Computed values

Formula; Symmetry; Case; Theory; Remark; Result; experiment
Co₂C; Pnnm; uniaxial strain ∥ [100]: -2.25%; PBEsol+DMFT; -; Sommerfeld parameter γ 9.141 mJ/(mol K²); -
TaPdCu; P6̄m2; -; r2SCAN; -; "energy above the hull (EAH) 94 meV atom⁻¹; atomisation energy per atom 5.47 eV per atom; electronic density of states at the Fermi level N(EF) 0.69 per eV per atom; bare linear specific-heat coefficient γb 4.86 mJ/(mol K²); ρ 13.27 g/cm3; spin-orbit-corrected formation energy per atom -0.151 eV per atom"; -
RbScBr₃; P6₃/mmc; -; r2SCAN+rVV10; -; "energy above the hull (EAH) 9 meV atom⁻¹; atomisation energy per atom 3.78 eV per atom; electronic density of states at the Fermi level N(EF) 0.13 per eV per atom; bare linear specific-heat coefficient γb 1.50 mJ/(mol K²); ρ 3.98 g/cm3"; -
L12 ScIr₃; Pm3̄m; -; r2SCAN; -; "molar heat capacity at constant volume at 50 K 34.4 J/(mol K); molar heat capacity at constant volume at 100 K 68.8 J/(mol K); molar heat capacity at constant volume at 200 K 89.6 J/(mol K); molar heat capacity at constant volume at 298 K 94.8 J/(mol K); molar heat capacity at constant volume at 600 K 98.4 J/(mol K); molar heat capacity at constant volume at 1000 K 99.2 J/(mol K)"; -
NbRuGa; P6₃/mmc; -; r2SCAN; -; "energy above the hull (EAH) 128 meV atom⁻¹; atomisation energy per atom 5.59 eV per atom; electronic density of states at the Fermi level N(EF) 0.52 per eV per atom; bare linear specific-heat coefficient γb 3.69 mJ/(mol K²); ρ 9.66 g/cm3"; -
ZrNb2MoB4; R-3m; -; PBEsol+DMFT; -; Sommerfeld parameter γ 5.912 mJ/(mol K²); -
BaAg₅S₄; P1̄; -; r2SCAN+rVV10; -; "energy above the hull (EAH) 122 meV atom⁻¹; atomisation energy per atom 3.52 eV per atom; electronic density of states at the Fermi level N(EF) 0.44 per eV per atom; bare linear specific-heat coefficient γb 10.5 mJ/(mol K²); ρ 5.37 g/cm3"; -
glassy Hf₀.₅₉Si₀.₄₁O₁.₁₅N₀.₅₆₇; -; -; r2SCAN+rVV10; a learned potential made the glass; "phonon entropy at room temperature 2.10 k_B per atom; vibrational zero-point energy 83.8 meV atom⁻¹"; -
Ba2Rh2Si; C2/c; -; r2SCAN; -; "energy above the hull (EAH) 77 meV atom⁻¹; atomisation energy per atom 4.46 eV per atom; electronic density of states at the Fermi level N(EF) 0.62 per eV per atom; bare linear specific-heat coefficient γb 7.35 mJ/(mol K²); ρ 6.76 g/cm3"; -
BaMg9Ga2; I41/amd; -; r2SCAN; -; "energy above the hull (EAH) 23 meV atom⁻¹; atomisation energy per atom 2.08 eV per atom; electronic density of states at the Fermi level N(EF) 0.40 per eV per atom; bare linear specific-heat coefficient γb 11.3 mJ/(mol K²); ρ 2.88 g/cm3"; -
SrCdO₂; R3̄m; -; PET-OMAD-S (machine-learned potential); -; S(298.15 K) 110.96 J/(mol K); -
Ti₂O₃; R3̄c; -; a learned potential, quasi-harmonic to first order, at constant pressure, without any electrons' part, on a structure that the potential relaxed and DFT didn't; -; heat capacity at constant pressure at 300 K by a learned potential 93.5 J/(mol K); heat capacity = 97.4 J/(mol K) (corundum structure, 300 K)